Ag4Bi in #68 by PBE => cell volume V 440.5 Å³, number of atoms in the cell 20
SrMg2As2 in #164 by PBEsol+D3 => unit cell volume 121.4 Å³, number of formula units Z 1, volume per atom 24.28 Å³
MgMn3Se2Te2 in #156 by PET-OMat-S (machine-learned potential) => conventional cell volume (8 atoms) 236.6 Å³, volume per atom 29.57 Å³
KRbSn2S2O in C2/m by r2SCAN => unit cell volume (Z = 2) 433.9 Å³
Mg2CdO3 in #71 by PBEsol => unit cell volume 128.9 Å³, number of formula units Z 2, volume per atom 10.74 Å³
RbAgPbF6 in #149 by SevenNet-0 (machine-learned potential) => cell volume (9 atoms) 190.3 Å³, volume per atom 21.14 Å³
Ti2ZnPb in P4/mmm by LDA => cell volume 67.22 Å³, number of formula units Z 1
Fe3NiAs4 in #6 by PBEsol => unit cell volume 104.6 Å³, number of atoms in the cell 8
xenon in #225 by rVV10 => volume of the conventional unit cell (4 atoms) 217.6 Å³
AgGaS2 in R3m by HSE06 => conventional cell volume (hexagonal axes) 229.6 Å³, number of atoms in the cell 12
WVSi2C4 in #156 by HSE06 => unit cell volume 88.65 Å³, number of atoms in the cell 8
Mg4TeSe3 in #8 by PET-OMAD-S (machine-learned potential) => conventional cell volume 445.2 Å³, number of atoms in the cell 16, volume per atom 27.82 Å³
TiRuAgPt in #47 by MACE-MPA-0 (machine-learned potential) => cell volume 61.42 Å³, number of formula units Z 1, volume per atom 15.35 Å³
CuHfNS in R-3m by r2SCAN+D3(BJ)-ATM => volume of the conventional unit cell (hexagonal axes, Z = 6) 333.1 Å³
CsTlCaBrI3 in #44 by MACE-MPA-0 (machine-learned potential) => conventional cell volume 656.3 Å³, number of atoms in the cell 14
Sr2GaIrAsO3 in #129 by PBEsol => unit-cell volume 244.3 Å³, number of formula units Z 2
Ga3ScO6 in #8 by PBEsol => unit cell volume (20 atoms) 223.4 Å³, volume per atom 11.17 Å³
BaSrTl4Te4 in #10 by rVV10 => unit cell volume 385.7 Å³, number of formula units Z 1, volume per atom 38.57 Å³
Ti2Ag2Cu2AlGa in #115 by PBEsol => volume of the conventional unit cell 117.4 Å³, number of formula units Z 1
HfIr2Ga in I4/mmm by HSE06 => unit cell volume 124.3 Å³, number of formula units Z 2
CaCu4Al8 in #139 by r2SCAN => unit cell volume (26 atoms) 392.6 Å³
mercury(II) telluride in #216 by PBEsol => unit-cell volume 276.9 Å³, number of atoms in the cell 8
In6SbAs4P in #8 by RPBE => unit cell volume (24 atoms) 759.8 Å³
RbGa3I4 in Cmmm by r2SCAN+rVV10 => cell volume 609.8 Å³, number of formula units Z 2, volume per atom 38.11 Å³